DFT results

When AlAgNi2 [Fm-3m] is calculated with PBEsol, the volume of the conventional unit cell (16 atoms) is 202.0 Å³ and the volume per atom is 12.62 Å³.